ZnV4S8 (F-43m)
functional: r2SCAN
volume of the conventional unit cell: 930.8 Å³
number of atoms in the cell: 52

Ca8N2P2TeSe (Amm2)
functional: r2SCAN
volume of the conventional unit cell (28 atoms): 656.6 Å³

PtNiSi₂ (Pmn2₁)
functional: PBE
volume of the conventional unit cell (Z = 2): 111.1 Å³
volume per atom: 13.88 Å³

MnAu₂Ag (I4̄m2)
functional: LDA
volume of the conventional unit cell: 126.6 Å³
number of atoms in the cell: 8

ceria (CeO₂)
functional: CHGNet 0.3.0 (machine-learned potential)
volume of the conventional unit cell: 163.3 Å³
number of atoms in the cell: 12
volume per atom: 13.61 Å³

Ca₂H₃NO₆ (P6̄2m)
functional: r2SCAN
volume of the conventional unit cell: 115.6 Å³
number of atoms in the cell: 12

ScTaO₄ (P4̄m2)
functional: r2SCAN
volume of the conventional unit cell (Z = 1): 63.07 Å³

SrCu₃O₄ (Pmmm)
functional: r²SCAN+U
volume of the conventional unit cell (8 atoms): 94.88 Å³

Cu₃P₂S₈ (P3̄m1)
functional: r²SCAN+rVV10
volume of the conventional unit cell: 272.0 Å³
number of atoms in the cell: 13

Hg₅SSe₂Te₂ (R3m)
functional: PBEsol
volume of the conventional unit cell (hexagonal axes): 909.6 Å³
number of atoms in the cell: 30

MgTa₂S₄ (Pnnm)
functional: PET-MAD-S 1.6+D3(BJ) (machine-learned potential)
volume of the conventional unit cell: 247.9 Å³
number of formula units Z: 2

Ba2NiTcO6 (Fm-3m)
functional: r2SCAN
volume of the conventional unit cell (40 atoms): 515.6 Å³
volume per atom: 12.89 Å³

Li2EuRh2 (I4/mmm)
functional: r2SCAN
volume of the conventional unit cell (10 atoms): 180.0 Å³

Rb2AlH5 (P4/mmm)
functional: LDA
volume of the conventional unit cell: 127.1 Å³
number of atoms in the cell: 8
volume per atom: 15.89 Å³

CaLa₂TiO₆ (R3̄)
functional: r2SCAN
volume of the conventional unit cell (hexagonal axes, Z = 3): 408.0 Å³

AgRhF₅ (C2/c)
functional: r2SCAN
volume of the conventional unit cell: 390.6 Å³
number of atoms in the cell: 28

TaW (Cmmm)
functional: PBEsol
volume of the conventional unit cell: 65.98 Å³
number of atoms in the cell: 4

Ag₅Cu₃ (R3̄m)
functional: BEEF-vdW
volume of the conventional unit cell (hexagonal axes, 24 atoms): 393.9 Å³
volume per atom: 16.41 Å³

NdCoAsO (P4/nmm)
functional: r2SCAN
volume of the conventional unit cell (Z = 2): 132.4 Å³
volume per atom: 16.55 Å³

TiV₂O₇ (P1)
functional: r²SCAN+U
volume of the conventional unit cell (30 atoms): 360.6 Å³

KZr₃O₂N₂ (R3̄m)
functional: r2SCAN
volume of the conventional unit cell (hexagonal axes, Z = 3): 315.4 Å³

MnVAsPb (P3m1)
functional: PBEsol
volume of the conventional unit cell (Z = 1): 67.80 Å³
volume per atom: 16.95 Å³

Pb₄MgS₃Se₂ (I4mm)
functional: r2SCAN
volume of the conventional unit cell: 527.4 Å³
number of formula units Z: 2

InAl₃P₃Sb (Amm2)
functional: vdW-DF-cx
volume of the conventional unit cell: 379.5 Å³
number of formula units Z: 2